Within r²SCAN+rVV10, a tetragonal BaSe3(100)/trigonal Cs2PtC2(11-20) junction is found to have a W_sep of 0.49 J/m², a shortest interatomic distance across the interface of 3.42 Å and an interface dipole barrier of 2.04 eV.

an orthorhombic YAlO3(001)/cubic BaF2(110) junction was studied in r²SCAN+rVV10, where its W_sep equals 0.923 J/m², its shortest interatomic distance across the interface equals 1.83 Å and its interface dipole barrier equals 2.59 eV.

Within r²SCAN+rVV10, a hexagonal NbN(10-11)/cubic ZnS(110) junction (remark: this method failed a lab check: work of separation) is found to have a W_sep of 2.24 J/m².

Within r²SCAN+rVV10, an orthorhombic TcP3(100)/monoclinic ScTaO4(010) junction is found to have a W_sep of 0.82 J/m², a shortest interatomic distance across the interface of 2.39 Å and an interface dipole barrier of 0.25 eV.

a tetragonal Ti5Te4(110)/tetragonal CrO2(100) junction was studied in r²SCAN+rVV10, where its W_sep equals 2.70 J/m², its shortest interatomic distance across the interface equals 1.82 Å and its ΔΦ (Ti5Te4 relative to CrO2) equals -2.75 eV.

a cubic BaZrO3(110)/rhombohedral KErS2(10-14) junction was studied in r²SCAN+rVV10, where its W_sep equals 0.834 J/m², its shortest interatomic distance across the interface equals 2.14 Å and its interface dipole barrier equals -0.252 eV.

Fd-3m MgCu2(110) on I4/mmm NbGa3(101) was studied in r²SCAN+rVV10, where its W_sep equals 3.13 J/m², its shortest interatomic distance across the interface equals 2.34 Å and its ΔΦ (MgCu2 relative to NbGa3) equals -0.44 eV.

Within r²SCAN+rVV10, a brownmillerite-type Ca2Al2O5(010)/tetragonal HfO2(100) junction is found to have a W_sep of 2.08 J/m², a shortest interatomic distance across the interface of 1.75 Å and an interface dipole barrier of 0.381 eV.

Within r²SCAN+rVV10, a cubic CeO2(110)/orthorhombic BaTiO3(010) junction is found to have a W_sep of 1.36 J/m², a shortest interatomic distance across the interface of 2.26 Å and an interface dipole barrier of -0.66 eV.

a tetragonal CoPt(001)/tetragonal K2HgO2(001) junction was studied in r²SCAN+rVV10 (remark: this method failed a lab check: work of separation), where its W_sep equals 0.50 J/m².

a B20 PdGa(100)/cubic YSb(100) junction was studied in r²SCAN+rVV10, where its W_sep equals 1.32 J/m², its shortest interatomic distance across the interface equals 2.74 Å and its ΔΦ (PdGa relative to YSb) equals 0.444 eV.

Within r²SCAN+rVV10, a rhombohedral Ga2O3(0001)/zinc-blende AlSb(111)B junction is found to have a W_sep of 1.88 J/m², a shortest interatomic distance across the interface of 1.77 Å and an interface dipole barrier of -0.51 eV.

a hexagonal Ti(10-10)/cubic CdTe(110) junction was studied in r²SCAN+rVV10 (remark: this method failed a lab check: work of separation), where its W_sep equals 1.98 J/m².

Within r²SCAN+rVV10, R-3m SrZrN2(10-14) on Fd-3m Gd2Sn2O7(110) is found to have a W_sep of 1.54 J/m² and a shortest interatomic distance across the interface of 2.04 Å.

Within r²SCAN+rVV10, a bcc Nb(110)/monoclinic ZnWO4(010) junction (remark: this method failed a lab check: work of separation) is found to have a W_sep of 2.09 J/m².

Within r²SCAN+rVV10, a L-Mg2NF(001)/rhombohedral Ba2NF(10-14) junction is found to have a W_sep of 1.41 J/m², a shortest interatomic distance across the interface of 2.10 Å and an interface dipole barrier of 0.980 eV.